compound, space group, case, theory, result
Zn2AlO2N, "Cmc2_1, orthorhombic", F_O center, r²SCAN with HSE06 band edges, (+/0) defect level above the top of the valence band 3.26 eV; (+/0) defect level below the bottom of the conduction band 0.05 eV
FrRa2Ni2F9, "R3m, rhombohedral", -, r²SCAN+U shifted to the HSE06 gap, refractive index in the long-wavelength limit 1.61; electronic contribution to the dielectric constant 2.61; n at 589 nm 1.63; Δn(λ → ∞) 0.005; birefringence (λ = 589 nm) 0.005; Abbe's number 78
Ca2SnO4, Pbam, +1.5% biaxial strain in the (010) plane, PBEsol+D3(BJ), E_strain 4.212 meV per atom; average of the two in-plane principal stresses (tension taken as positive) 3.452 GPa
YZrMn4Ge4, "P4/mmm, tetragonal", -, r2SCAN, dNN(Ge–Ge) 2.42 Å; dNN(Mn–Ge) 2.48 Å; dNN(Zr–Ge) 3.05 Å; dNN(Y–Ge) 3.08 Å
Co2Mn3O8, "Pmn2_1, orthorhombic", -, "HSE06, on the structure from r²SCAN, of the electrons alone, at long wavelengths", n_max − n_min 0.435; real part of the refractive index 2.563
YMoN3, "Pna2_1, orthorhombic", -, r2SCAN, ρ 6.19 g/cc; signed distance to the hull of all other phases (positive above) 43 meV per atom; cohesion energy 5.90 eV/atom
Cs4UCl7, "C2/m, monoclinic", -, r²SCAN+U, size of the spin moment per uranium atom with spin-orbit interaction included 2.59 Bohr magnetons; net spin moment with SOC 2.90 μB per formula unit
ordered PbTe0.8S0.2, "R-3m, rhombohedral", -, r²SCAN with spin–orbit coupling, VB spin splitting 0.00 meV; linear spin-splitting coefficient for holes 0.00 eV Å; CB spin splitting 0.00 meV; coefficient α of the linear-in-k spin splitting in the conduction band 0.00 eV Å